Simulation summary

crystal; space group; method; result
TiCu4Al; Cmmm, #65; PBEsol; unit cell volume (Z = 2) 150.1 Å³
LiYI4; C2/m, #12; HSE06+D3; unit cell volume (Z = 2) 457.8 Å³
MgSnP2; I-42d, #122; r2SCAN; unit cell volume (16 atoms) 399.2 Å³
Ag2ZnI4; P-42m; WC; unit cell volume (7 atoms) 243.1 Å³